Computed values

Ag₂Au₂Zn₅ in C2/m / r2SCAN / unscreened plasma energy of the conduction electrons: 7.12 eV / minimum unscreened plasma energy over polarizations: 6.58 eV / LSPR quality factor −ε′/ε″ (λ = 633 nm): 1.2 / solar absorptance αs (opaque): 21 % / T_vis of a 10 nm film: 23 % / spectral width of the hyperbolic regime: 0.00 eV
HfZrO₄ in P-4m2, +3% shear strain between [001] and [110] / r2SCAN / energy relative to the unstrained structure: 0.673 meV atom⁻¹ / shear stress τ: 0.673 GPa
ZrNiCu₄ in F-43m / r2SCAN / average net Bader charge per Zr atom: 1.64 e / average net Bader charge per Ni atom: -0.34 e / average net Bader charge per Cu atom: -0.32 e
Co₂Fe₃Sn(PO₄)₆ in P1 / r²SCAN+U / NN P–O separation: 1.51 Å / NN Fe–O separation: 1.91 Å / NN Sn–O separation: 1.98 Å / NN Co–O separation: 2.08 Å
Rb3DyHo2O6 in C2/m / r²SCAN shifted to the HSE06 gap / refractive index n (λ → ∞): 1.83 / clamped-ion dielectric permittivity ε(∞): 3.34 / RI at 589 nm: 1.86 / birefringence in the long-wavelength limit: 0.061 / birefringence at a wavelength of 589 nm: 0.065 / V-number: 42
cubic GeTe in Fm-3m, Ge 3d5/2 core level / HSE06 / core-level-to-VBM binding energy difference: 29.45 eV
YMgRh2 in Fm-3m / r2SCAN / computed bandgap: 0.00 eV
Ti₂CoRuSi₂ in R3m / HISS / atomic volume: 15.1 Å³/atom